Within mBJ, Li4Si2S5O (Cm) (remark: doubtful) is found to have a mean electron mass of 0.81 electron masses.